{"formula": "rhombohedral nickel ditelluride (NiTe2)", "sg": "R-3m", "xc": "r2SCAN meta-GGA", "DOS within ~0.2 eV of E_F [states/eV per atom]": 0.574, "Fermi-surface average of v_F [10⁵ m/s]": 4.619}
{"formula": "orthorhombic Ge2Si2C", "sg": "Imm2", "case": "at 8 GPa", "xc": "DFT (PBEsol)", "remark": "doubtful: the k-mesh, or the interpolation on it, may be too coarse", "DOS within ~0.2 eV of E_F [states/eV per atom]": 0.123}
{"formula": "2H-NbSe2", "sg": "P63/mmc", "case": "+3% shear strain between [1-100] and [0001]", "xc": "SCAN+rVV10", "DOS within ~0.2 eV of E_F [states/eV per atom]": 0.913, "strain-induced change in total energy [meV/atom]": 0.416, "shear stress [GPa]": 0.208}
{"formula": "BaSi2", "sg": "P6/mmm", "xc": "DFT-LDA", "DOS within ~0.2 eV of E_F [states/eV per atom]": 0.576, "Fermi-surface average of v_F [10⁵ m/s]": 5.677}
{"formula": "Hf4CoAg", "sg": "P4/mmm", "case": "(110) surface, 4.5 Å film", "xc": "r2SCAN meta-GGA", "DOS within ~0.2 eV of E_F [states/eV per atom]": 0.910, "spin polarization near E_F [%]": 20.96, "largest on-site spin moment [μB]": 0.964}
{"formula": "orthorhombic W2Ta", "sg": "Cmmm", "xc": "vdW-DF-cx", "DOS within ~0.2 eV of E_F [states/eV per atom]": 0.428}
{"formula": "cubic TiIr2Ga", "sg": "Fm-3m", "xc": "GAM", "DOS within ~0.2 eV of E_F [states/eV per atom]": 1.196, "Fermi-surface average of v_F [10⁵ m/s]": 2.020}
{"formula": "SrRh2O6", "sg": "P-31m", "xc": "r2SCAN-L", "DOS within ~0.2 eV of E_F [states/eV per atom]": 0.737, "spin polarization near E_F [%]": 21.66, "largest on-site spin moment [μB]": 0.573}
{"formula": "orthorhombic Y2Si3", "sg": "Imm2", "xc": "r2SCAN-L", "DOS within ~0.2 eV of E_F [states/eV per atom]": 0.312}
{"formula": "rhombohedral NiSbSn", "sg": "R-3m", "xc": "rSCAN", "DOS within ~0.2 eV of E_F [states/eV per atom]": 0.484}
{"formula": "tetragonal dimanganese boride (Mn2B)", "sg": "I4/mcm", "xc": "optB88-vdW", "DOS within ~0.2 eV of E_F [states/eV per atom]": 0.825}
{"formula": "cubic Mg2PtAg", "sg": "Fm-3m", "xc": "HSE06 hybrid DFT", "DOS within ~0.2 eV of E_F [states/eV per atom]": 0.272, "Fermi-surface average of v_F [10⁵ m/s]": 12.31}
{"formula": "CaCuFeGe2", "sg": "I-4m2", "case": "-2.4% biaxial strain in the (001) plane", "xc": "MN15-L", "remark": "not the ground state", "DOS within ~0.2 eV of E_F [states/eV per atom]": 0.451, "spin polarization near E_F [%]": -29.34, "largest on-site spin moment [μB]": 3.074}
{"formula": "tetragonal Hf4PtPd", "sg": "P4/mmm", "case": "uniaxial strain ∥ [001]: -1.2%", "xc": "r2SCAN meta-GGA", "DOS within ~0.2 eV of E_F [states/eV per atom]": 0.518, "strain-induced change in total energy [meV/atom]": 0.820, "uniaxial stress (tension positive) [GPa]": -1.132}
{"formula": "ScZn2In", "sg": "P4/mmm", "xc": "r2SCAN meta-GGA", "DOS within ~0.2 eV of E_F [states/eV per atom]": 0.566, "Fermi-surface average of v_F [10⁵ m/s]": 6.195, "direction-averaged ω_p [eV]": 6.183, "basal-plane Drude plasma energy ħω_p [eV]": 5.905, "free-carrier plasma energy in the c direction [eV]": 6.704, "ρ × λ (directional average) [10⁻¹⁶ Ω m²]": 9.345}
{"formula": "AuCu3-type YTl3", "xc": "DFT (PBEsol)", "DOS within ~0.2 eV of E_F [states/eV per atom]": 0.505, "Fermi-surface average of v_F [10⁵ m/s]": 6.865, "polycrystalline shear modulus in the Voigt-Reuss-Hill approximation [GPa]": 20.94, "Hill-averaged Young's modulus [GPa]": 56.00, "C11 [GPa]": 78.75, "C12 [GPa]": 46.75}